PBEsol predicts that AgMgF$_{4}$ [P2$_{1}$/c] has a cell volume of 150.5 Å³ and a number of formula units Z of 2.
r2SCAN gives BeCu$_{3}$Se$_{4}$ [I$\bar{4}$2m] a cell volume (16 atoms) of 309.9 Å³ and a volume per atom of 19.37 Å³.
PET-MAD-S 1.6 (machine-learned potential) gives Y6Cd2AlIn3 [I4mm] a cell volume of 620.0 Å³, a number of formula units Z of 2 and a volume per atom of 25.84 Å³.
PET-OMat-S (machine-learned potential) predicts that MoZrN$_{2}$ [P$\bar{6}$m2] has a cell volume of 43.78 Å³ and a number of formula units Z of 1.
PBEsol gives HfMo2N3 [P-6m2] a cell volume of 124.7 Å³ and a number of formula units Z of 2.
SevenNet-0+D3(BJ) (machine-learned potential) predicts that C$_{4}$H$_{4}$TlI$_{3}$N$_{2}$ [P$\bar{1}$] has a cell volume (Z = 2) of 528.8 Å³.
PBEsol predicts that CrCu7 [Fm-3m] has a cell volume (32 atoms) of 375.3 Å³ and a volume per atom of 11.73 Å³.
PBE predicts that Pb3O4 [P42/mbc] has a cell volume of 553.8 Å³ and a number of formula units Z of 4.
r2SCAN predicts that WTaTiSi$_{6}$ [P2] has a cell volume of 125.1 Å³, a number of formula units Z of 1 and a volume per atom of 13.90 Å³.
r2SCAN predicts that AlZnSbTe [I2$_{1}$2$_{1}$2$_{1}$] has a cell volume (Z = 4) of 466.1 Å³ and a volume per atom of 29.13 Å³.
r2SCAN predicts that NaAlSe2 [P-3m1] has a cell volume (Z = 1) of 84.10 Å³.
r2SCAN gives ErK$_{3}$O$_{3}$ [C2/m] a cell volume (28 atoms) of 589.4 Å³.
PET-OMAD-S (machine-learned potential) predicts that CdAl$_{2}$Ag$_{3}$Ba$_{3}$Ge$_{6}$ [F222] has a cell volume of 1336 Å³ and a number of formula units Z of 4.
r2SCAN gives ZrV6Fe2 [C2/m] a cell volume of 240.1 Å³ and a number of atoms in the cell of 18.
PET-MAD-S 1.6 (machine-learned potential) gives Ag$_{2}$TlRbTe$_{2}$ [P$\bar{3}$m1] a cell volume (Z = 1) of 193.8 Å³ and a volume per atom of 32.30 Å³.
PBE+D3 gives VMg$_{2}$BiO$_{6}$ [Pnma] a cell volume of 530.0 Å³ and a number of atoms in the cell of 40.
rigid-ion Morse (force field) predicts that SnSiO4 [P-3m1] has a cell volume of 267.4 Å³ and a number of formula units Z of 2.
r2SCAN gives CoRhCl6 [R-3] a cell volume (hexagonal axes, 24 atoms) of 485.8 Å³.
r2SCAN predicts that Co$_{3}$Zr$_{2}$Y [P4/mmm] has a cell volume of 104.5 Å³ and a number of atoms in the cell of 6.
r2SCAN gives Ta5TiN3 [Cm] a cell volume of 236.4 Å³ and a number of atoms in the cell of 18.
PBE0 predicts that PbNa$_{2}$GeS$_{4}$ [I$\bar{4}$2m] has a cell volume of 388.7 Å³ and a number of atoms in the cell of 16.
r2SCAN+rVV10 gives Ag$_{3}$Ce$_{2}$KS$_{6}$ [C2/m] a cell volume of 560.4 Å³, a number of atoms in the cell of 24 and a volume per atom of 23.35 Å³.
PBE gives MgCdSe2 [P63mc] a cell volume (8 atoms) of 226.8 Å³.
rVV10 predicts that GeAs4STe6 [P-3m1] has a cell volume of 337.0 Å³ and a number of formula units Z of 1.